Ta2Hg2F11 (C2/c) | r²SCAN shifted to the HSE06 gap | direct absorption onset at α = 10 μm⁻¹: 1.48 eV | theoretical maximum power conversion efficiency of a 0.5 μm thick solar cell from direct absorption: 32.2 %
Fr2RbCmF6 (Fm-3m) | r²SCAN shifted to the HSE06 gap | direct absorption onset at α = 10 μm⁻¹: 7.80 eV | absorption coefficient at 589 nm from direct transitions: 0.00 per μm | theoretical maximum power conversion efficiency of a 0.5 μm thick solar cell from direct absorption: 0.0 %